Computed values

compound  symmetry  functional  remark  result
rhombohedral La6WO12  R-3, #148  DFT-r2SCAN  -  total magnetic moment 0.00 μB/formula unit
rhombohedral InSiS3  R-3, #148  HSE06+D3  -  magnetic moment per formula unit 0.00 μB
Hf(HPO3)2  P-3m1  r2SCAN+rVV10  -  total magnetic moment 0.00 μB per formula unit
tetragonal Zr2O3  P-4m2, #115  DFT-PBE  -  net moment per formula unit 0.00 μB
monoclinic Sc6Sb5Te  C2/m, #12  DFT-r2SCAN  -  net moment per formula unit 0.00 μB
orthorhombic ScMnB4  Cmmm, #65  DFT-r2SCAN  -  magnetic moment 0.00 μB per formula unit
trigonal CuSbTe2  P3m1, #156  HSEsol  -  magnetic moment 0.00 μB/formula unit
L12 VPt3  -  DFT-PBE  -  net moment per formula unit 1.24 μB
Y2UZrN5H  P1  DFT-r2SCAN  -  total magnetic moment 0.00 μB per formula unit
orthorhombic NiBi  Cmcm, #63  DFT-r2SCAN  -  net moment per formula unit 0.00 μB
orthorhombic Ba2BiFeS5  Pnma, #62  PBE+D3  in its own antiferromagnetic order  net magnetic moment 0.00 μB per formula unit
monoclinic Hf9MnO20  C2/m, #12  PBE+U  another spin order may be lower  total magnetic moment per formula unit 3.0 μB
tetragonal Fe9Co3O16  P-4m2, #115  PBE+U  -  net moment 26.99 μB/formula unit
rhombohedral perovskite LaNiO3  -  r2SCAN+U  -  total spin moment 1.0 μB/formula unit
rhombohedral SrPbHf2O6  R3, #146  r2SCAN+rVV10  -  magnetic moment per formula unit 0.00 μB
trigonal CoAl2O4  P3m1, #156  r2SCAN+U  -  total spin moment per formula unit 0.00 μB
orthorhombic Ce3Sn5  Cmcm, #63  DFT-r2SCAN  the magnetic order is undecided  total magnetic moment per formula unit 3.4 μB
Sb2AsS2  C2/m  optB86b-vdW  -  magnetic moment 0.00 μB/formula unit
tetragonal V5Ge3  I4/mcm, #140  OFR2  -  total spin moment 0.00 μB/formula unit
ScPt2In  P63/mmc  DFT-r2SCAN  -  total spin moment per formula unit 0.00 μB
monoclinic BaZn(PO4)F  Cc, #9  DFT-r2SCAN  -  net moment 0.00 μB/formula unit
monoclinic In7As5Te3  Cc, #9  r2SCAN+rVV10  -  magnetic moment per formula unit 0.00 μB
alpha-Li2IrO3  -  HSE06+D3  in its own antiferromagnetic order  total spin moment 0.00 μB per formula unit
V2CrMn3  P4/mmm  DFT-r2SCAN  -  magnetic moment 1.04 μB/formula unit
orthorhombic Ca2NpTcN5  Cmc21, #36  DFT-r2SCAN  -  total magnetic moment 0.00 μB per formula unit
CrHfN2  I41/amd  HSEsol  -  magnetic moment 2.85 μB per formula unit
monoclinic RaBaFeTeO6  C2/m, #12  r2SCAN+U  -  magnetic moment 0.00 μB/formula unit
trigonal Cs2ScCoBr6  P-3m1, #164  DFT-PBEsol  another spin order may be lower  total magnetic moment 2.0 μB per formula unit
Ca2CuO3  Immm  r2SCAN+rVV10  -  net magnetic moment 0.00 μB per formula unit
monoclinic ZnGeO2  Pc, #7  DFT-r2SCAN  -  total spin moment 0.00 μB per formula unit
trigonal BeAlGe2AsTe  P3m1, #156  r2SCAN+rVV10  -  total spin moment per formula unit 0.00 μB
orthorhombic Pt15HfSe16  Fmm2, #42  DFT-r2SCAN  -  net moment per formula unit 0.00 μB